Calculated properties

According to rigid-ion Morse (force field), LiNbO3-type ZnTiO3 (R3c) has an atomic volume of 10.1 Å³/atom.